Computed values

* TiFe3Co4 (space group Pmmm): r2SCAN meta-GGA titanium site moment -0.31 μ_B
* LaZrNi8B2 (space group P6/mmm): r2SCAN meta-GGA L* 83, CIE a* 0.00, b* value 1, C*$_{ab}$ 1